1. Ca12Zn6Sn (space group Im-3): r²SCAN spectral position of the reflectivity minimum 560 nm, R_min at the reflectivity dip 58 %
2. Ba2Ir3PdSb4 (space group P-4m2): r²SCAN minimum Ir–Sb interatomic distance 2.67 angstrom, minimum Pd–Sb interatomic distance 2.71 angstrom, minimum Ba–Ir interatomic distance 3.52 angstrom
3. sphalerite ZnTe, interstitial H next to Cl on the Te site: HSE06 (remark: the host may rearrange around Cl_Te–H_i(-2); at or just beyond a band edge in HSE06) trap level Et − Ev (0/2−) 2.25 eV, trap depth Ec − Et (0/2−) -0.02 eV
4. Nd2Ni2In (space group P4/mbm), (100) surface, ending in half a plane of In over Ni: r²SCAN surface formation energy 1.30 J/m^2